Simulation summary

[DFT (r2SCAN)] Al2O3–crystalline IrTc interface, with 4.5 interfacial O atoms per nm² (remark: a learned potential made the glass; this method failed its lab check): effective work function = 5.385 eV